Compound & Space group & Method & Elastic stiffness c12 [GPa] & Elastic stiffness c13 [GPa] & Elastic stiffness c33 [GPa] & Elastic stiffness c44 [GPa] & Largest local magnetic moment (spin contribution) [μ_B] & ν_VRH \\
\hline
Ti2CoCu & P4/mmm & GGA-PBEsol & 152.5 & 148.1 & 185.0 & 46.13 & 0.598 & 0.402 \\